With evGW@r2SCAN, we obtain for Al5N2P3 (R3m, No. 160) a computed energy gap of 1.27 eV. Calculations on Mg2MoRh3 (P4/mmm, No. 123) with r2SCAN meta-GGA yield a principal component of the electric field gradient at the magnesium site of -0.04 ×10²¹ V/m², an EFG asymmetry (Mg) of 0.00, a magnitude of e²qQ/h at the Mg site of 0.203 MHz, a highest nuclear quadrupole resonance frequency of magnesium of 0.061 MHz, a principal component of the electric field gradient at the molybdenum site of 2.00 ×10²¹ V/m² and an EFG asymmetry (Mo) of 0.00. With r2SCAN meta-GGA, we obtain for MnFeGe (Pmmn) a DOS within ~0.2 eV of E_F of 0.447 states/eV per atom, a spin polarization P close to the Fermi level of -36.93 % and a largest atomic spin magnetic moment of 3.351 μ_B. Calculations on LiCuNiF6 (P4_2nm, No. 102) with r2SCAN+U yield an electron mass m* in the basal (ab) plane of 2.3 mₑ and an electron mass parallel to the c-axis of 19 mₑ.